Calculated properties

When Gd₂NiZn₃ (Pmm2, #25) is calculated with DFT (PBEsol), the unit cell volume (6 atoms) is 113.2 Å³.
When ordered Hf₁.₅Zr₀.₅N (C2/m, #12) is calculated with DFT (r2SCAN), the cell volume (24 atoms) is 376.6 Å³.